First-principles data

Within r2SCAN+rVV10, the K-Au compound KAu in Fm-3m is found to have a density of 5.55 g/cm³, an energy above competing phases of 131 meV/atom and a cohesive energy of 2.51 eV/atom.

Cu2SnSiTe4 in Fmm2 was studied in r2SCAN+rVV10, where its density equals 5.74 g/cm³.

La2CuSb4 in P-4m2 was studied in r2SCAN+rVV10, where its density equals 7.12 g/cm³, its energy above competing phases equals 6 meV/atom, its cohesive energy equals 4.32 eV/atom and its states at Fermi level equals 0.35 per eV per atom.

Mg2SnGeP4 in Pc was studied in r2SCAN, where its density equals 3.20 g/cm³, its energy above competing phases equals 7 meV/atom and its cohesive energy equals 3.42 eV/atom.